DFT results

Q: What does DFT-r2SCAN give for BaNdInO4 (space group #14)?
A: The rms displacement along one axis at 0 K (Ba) is 0.039 Å, the rms displacement along one axis at 0 K (Nd) is 0.033 Å, the rms displacement along one axis at 0 K (In) is 0.032 Å and the rms displacement along one axis at 0 K (O) is 0.063 Å.

Q: What does DFT-r2SCAN give for Tm3PbC (space group #221)?
A: The rms displacement along one axis at 0 K (Tm) is 0.033 Å, the rms displacement along one axis at 0 K (Pb) is 0.033 Å and the rms displacement along one axis at 0 K (C) is 0.056 Å.

Task: estimate the DFT-r2SCAN result for C15 TiCo2 (space group #227).
Answer: rms displacement along one axis at 0 K (Ti) 0.048 Å and rms displacement along one axis at 0 K (Co) 0.040 Å

Task: estimate the DFT-r2SCAN result for BiPtAlO6 (space group #163).
Answer: rms displacement along one axis at 0 K (Bi) 0.026 Å, rms displacement along one axis at 0 K (Pt) 0.024 Å, rms displacement along one axis at 0 K (Al) 0.043 Å and rms displacement along one axis at 0 K (O) 0.053 Å

Task: estimate the DFT-r2SCAN result for BaSr2Ge3O9 (space group #2).
Answer: rms displacement along one axis at 0 K (Ba) 0.041 Å, rms displacement along one axis at 0 K (Sr) 0.041 Å, rms displacement along one axis at 0 K (Ge) 0.038 Å and rms displacement along one axis at 0 K (O) 0.061 Å

Q: What does DFT-r2SCAN give for Na2RuO3 (space group C2/c)?
A: The rms displacement along one axis at 0 K (Na) is 0.060 Å, the rms displacement along one axis at 0 K (Ru) is 0.031 Å and the rms displacement along one axis at 0 K (O) is 0.053 Å.

Task: estimate the DFT-r2SCAN result for BaCaSc2F10 (space group I4/mmm).
Answer: rms displacement along one axis at 0 K (Ba) 0.040 Å, rms displacement along one axis at 0 K (Ca) 0.045 Å, rms displacement along one axis at 0 K (Sc) 0.041 Å and rms displacement along one axis at 0 K (F) 0.061 Å

Q: What does DFT-r2SCAN give for MnSc2Se2S2 (space group #8)?
A: The rms displacement along one axis at 0 K (Mn) is 0.053 Å, the rms displacement along one axis at 0 K (Sc) is 0.047 Å, the rms displacement along one axis at 0 K (Se) is 0.041 Å and the rms displacement along one axis at 0 K (S) is 0.051 Å.

Task: estimate the DFT-r2SCAN result for anticotunnite Li2S.
Answer: rms displacement along one axis at 0 K (Li) 0.095 Å and rms displacement along one axis at 0 K (S) 0.056 Å

Q: What does r²SCAN+rVV10 give for half-Heusler CePtBi?
A: The rms displacement along one axis at 0 K (Ce) is 0.033 Å, the rms displacement along one axis at 0 K (Pt) is 0.036 Å and the rms displacement along one axis at 0 K (Bi) is 0.031 Å.

Q: What does DFT-r2SCAN give for BiRhSe (space group #198)?
A: The rms displacement along one axis at 0 K (Bi) is 0.029 Å, the rms displacement along one axis at 0 K (Rh) is 0.033 Å and the rms displacement along one axis at 0 K (Se) is 0.037 Å.

Q: What does r²SCAN+rVV10 give for alpha-CdIn2Se4?
A: The rms displacement along one axis at 0 K (Cd) is 0.047 Å, the rms displacement along one axis at 0 K (In) is 0.043 Å and the rms displacement along one axis at 0 K (Se) is 0.046 Å.

Q: What does DFT-r2SCAN give for CuAl (space group #12)?
A: The rms displacement along one axis at 0 K (Cu) is 0.045 Å and the rms displacement along one axis at 0 K (Al) is 0.051 Å.

Q: What does DFT-r2SCAN give for TaMnP (space group #62)?
A: The rms displacement along one axis at 0 K (Ta) is 0.028 Å, the rms displacement along one axis at 0 K (Mn) is 0.038 Å and the rms displacement along one axis at 0 K (P) is 0.042 Å.

Q: What does DFT-r2SCAN give for Rb2Al2Si3O10 (space group #43)?
A: The rms displacement along one axis at 0 K (Rb) is 0.060 Å, the rms displacement along one axis at 0 K (Al) is 0.046 Å, the rms displacement along one axis at 0 K (Si) is 0.044 Å and the rms displacement along one axis at 0 K (O) is 0.062 Å.

Task: estimate the r²SCAN+rVV10 result for CuHg2GaSe4 (space group #121).
Answer: rms displacement along one axis at 0 K (Cu) 0.055 Å, rms displacement along one axis at 0 K (Hg) 0.047 Å, rms displacement along one axis at 0 K (Ga) 0.046 Å and rms displacement along one axis at 0 K (Se) 0.044 Å

Q: What does r²SCAN+rVV10 give for Ba3Al2P4 (space group C2/c)?
A: The rms displacement along one axis at 0 K (Ba) is 0.042 Å, the rms displacement along one axis at 0 K (Al) is 0.052 Å and the rms displacement along one axis at 0 K (P) is 0.053 Å.

Task: estimate the DFT-r2SCAN result for BaZnV2O7 (space group #14).
Answer: rms displacement along one axis at 0 K (Ba) 0.042 Å, rms displacement along one axis at 0 K (Zn) 0.047 Å, rms displacement along one axis at 0 K (V) 0.042 Å and rms displacement along one axis at 0 K (O) 0.065 Å

Q: What does r²SCAN+rVV10 give for Fr2LiBiBr6 (space group #225)?
A: The rms displacement along one axis at 0 K (Fr) is 0.047 Å, the rms displacement along one axis at 0 K (Li) is 0.115 Å, the rms displacement along one axis at 0 K (Bi) is 0.036 Å and the rms displacement along one axis at 0 K (Br) is 0.058 Å.

Task: estimate the DFT-r2SCAN result for Nb4CoP (space group #124).
Answer: rms displacement along one axis at 0 K (Nb) 0.034 Å, rms displacement along one axis at 0 K (Co) 0.038 Å and rms displacement along one axis at 0 K (P) 0.044 Å

Q: What does r²SCAN+rVV10 give for Ba2SeS (space group #59)?
A: The rms displacement along one axis at 0 K (Ba) is 0.040 Å, the rms displacement along one axis at 0 K (Se) is 0.046 Å and the rms displacement along one axis at 0 K (S) is 0.058 Å.

Q: What does r²SCAN+U give for LiFeSi2O6 (space group #14)?
A: The rms displacement along one axis at 0 K (Li) is 0.090 Å, the rms displacement along one axis at 0 K (Fe) is 0.039 Å, the rms displacement along one axis at 0 K (Si) is 0.040 Å and the rms displacement along one axis at 0 K (O) is 0.056 Å.

Q: What does DFT-r2SCAN give for Ba3W2O9 (space group #167)?
A: The rms displacement along one axis at 0 K (Ba) is 0.040 Å, the rms displacement along one axis at 0 K (W) is 0.031 Å and the rms displacement along one axis at 0 K (O) is 0.061 Å.

Q: What does DFT-r2SCAN give for Ca4YO(BO3)3 (space group #8)?
A: The rms displacement along one axis at 0 K (Ca) is 0.049 Å, the rms displacement along one axis at 0 K (Y) is 0.037 Å, the rms displacement along one axis at 0 K (B) is 0.053 Å and the rms displacement along one axis at 0 K (O) is 0.061 Å.

Q: What does DFT-r2SCAN give for ZnMnAlS4 (space group #74)?
A: The rms displacement along one axis at 0 K (Zn) is 0.046 Å, the rms displacement along one axis at 0 K (Mn) is 0.044 Å, the rms displacement along one axis at 0 K (Al) is 0.053 Å and the rms displacement along one axis at 0 K (S) is 0.050 Å.

Q: What does DFT-r2SCAN give for CaMg2Ti2O7 (space group #36)?
A: The rms displacement along one axis at 0 K (Ca) is 0.047 Å, the rms displacement along one axis at 0 K (Mg) is 0.052 Å, the rms displacement along one axis at 0 K (Ti) is 0.040 Å and the rms displacement along one axis at 0 K (O) is 0.055 Å.

Q: What does DFT-r2SCAN give for Zr2NiP (space group #11)?
A: The rms displacement along one axis at 0 K (Zr) is 0.035 Å, the rms displacement along one axis at 0 K (Ni) is 0.041 Å and the rms displacement along one axis at 0 K (P) is 0.045 Å.

Task: estimate the r²SCAN+U result for Co2(OH)3Br (space group #12).
Answer: rms displacement along one axis at 0 K (Co) 0.045 Å, rms displacement along one axis at 0 K (O) 0.060 Å, rms displacement along one axis at 0 K (H) 0.138 Å and rms displacement along one axis at 0 K (Br) 0.047 Å

Task: estimate the DFT-r2SCAN result for Mn2CoSn (space group #44).
Answer: rms displacement along one axis at 0 K (Mn) 0.045 Å, rms displacement along one axis at 0 K (Co) 0.046 Å and rms displacement along one axis at 0 K (Sn) 0.036 Å

Task: estimate the r²SCAN+rVV10 result for SrMg2As2 (space group #164).
Answer: rms displacement along one axis at 0 K (Sr) 0.043 Å, rms displacement along one axis at 0 K (Mg) 0.057 Å and rms displacement along one axis at 0 K (As) 0.042 Å

Q: What does DFT-r2SCAN give for high-pressure clinoenstatite (MgSiO3) (space group #15)?
A: The rms displacement along one axis at 0 K (Mg) is 0.050 Å, the rms displacement along one axis at 0 K (Si) is 0.039 Å and the rms displacement along one axis at 0 K (O) is 0.052 Å.

Q: What does DFT-r2SCAN give for L12 TiRh3?
A: The rms displacement along one axis at 0 K (Ti) is 0.044 Å and the rms displacement along one axis at 0 K (Rh) is 0.033 Å.